Computed values

- ZrOTe (space group #129): LAK cell volume 129.5 Å³, number of formula units Z 2